crystal; space group; case; theory; remark; result
AuYSi; P6_3/mmc, No. 194; -; r²SCAN; "has imaginary modes; without LO-TO splitting"; highest zone-center phonon 324 cm⁻¹
Mo2B/AlGaN2(000-1) Schottky contact; -; -; r²SCAN; -; interface energy 2.13 J/m²
NpCrF6; C2/m, No. 12; -; r²SCAN+U; -; largest spin moment within a sphere 3.44 μB
Pd3S; I-4; -; r²SCAN; -; "absorption of a small sphere in water (400 to 700 nm) 16 μm²/μm³; absorption of a small sphere in water (700 to 1350 nm) 4.9 μm²/μm³"
GaSr3K3Sb4; P6_3mc, No. 186; -; r²SCAN+rVV10; -; "field gradient Vzz (K) -2.43 ×10²¹ V/m²; field gradient's asymmetry (K) 0.85; quadrupole coupling size (K) 3.54 MHz; highest NQR line (K) 1.97 MHz; field gradient Vzz (Sr) -2.63 ×10²¹ V/m²; field gradient's asymmetry (Sr) 0.85"
V3WMn2; P4/mmm; -; r²SCAN; -; bulk modulus 128 GPa
Fe2CuLi3O6; C2/m, No. 12; -; r²SCAN+U; -; "free path beyond which half of the heat is carried at 300 K by the Boltzmann equation in r2SCAN+U 21.5 nm; share of the heat-carrying phonons' scattering that is by four-phonon collisions at 300 K by the Boltzmann equation in r2SCAN+U 9.2 %"
ThCsS2F; P2_1/m, No. 11; -; r²SCAN+rVV10; -; "nearest neighbours (Th–F) 2.17 Å; nearest neighbours (Th–S) 2.75 Å; nearest neighbours (Cs–F) 2.92 Å"
L12 ScPd3; Pm-3m; -; r²SCAN; -; nearest neighbours (Sc–Pd) 2.81 Å
MgNa2Cl4(100) surface; Pbam, No. 55; terminated by Cl over Cl and Na, from the bulk band edges; HSE06; -; surface ionization energy 8.39 eV
RuRbAsO6; P312, No. 149; -; r²SCAN; -; "electrons per atom (filled shells, As 4p) 1.1; band centre from the valence band top (filled shells, As 4p) -6.01 eV; electrons per atom (filled shells, O 2p) 4.8; band centre from the valence band top (filled shells, O 2p) -3.50 eV"
BaSr2Li4; Immm; -; r²SCAN; -; "density 2.039 g/cm³; mean distance to the nearest neighbour 3.355 Å; lattice constant a 4.650 Å; lattice constant b 5.241 Å; lattice constant c 22.75 Å; mean distance from the Li site to its first shell of neighbours 3.098 Å"
AlAuNb6; Pm-3, No. 200; -; r²SCAN; -; bulk modulus 177 GPa
Ho3AlC3; Pmma; -; r²SCAN+D4; -; "exfoliation energy 240.2 meV/Å²; exfoliation energy without the dispersion term 227.26 meV/Å²"
CrTeSe; P2_1/m, No. 11; -; r²SCAN+rVV10; -; volume 23.2 Å³ per atom
strontium yttrium ruthenate(10-1) surface; P2_1/c, No. 14; terminated by O over O and O, from the bulk band edges; r²SCAN; -; surface electron affinity 4.22 eV